compound  symmetry  theory  PBEsol linear thermal expansion coefficient along the c axis at 300 K [ppm/°C]
ZrNbSi (zirconium niobium silicide)  I4/mmm, #139  PBEsol, quasi-harmonic to first order  5.1